{"compound": "ScFe6Sn6", "space_group": "P6/mmm", "method": "r2SCAN meta-GGA", "magnetic moment [μB per atom]": 0.0}
{"compound": "AuF", "space_group": "I41/amd", "method": "DFT (PBEsol)", "average electron effective mass [mₑ]": 1.53}
{"compound": "TbCo2Ge2", "space_group": "I4/mmm", "method": "r2SCAN meta-GGA", "bulk modulus B0 [GPa]": 124}
{"compound": "Ga₂ZnAuCa", "space_group": "Imm2", "method": "r2SCAN meta-GGA", "dNN(Au–Ga) [Å]": 2.52, "dNN(Zn–Ga) [Å]": 2.55, "distance between nearest gallium atoms [Å]": 2.57, "dNN(Ca–Au) [Å]": 3.21}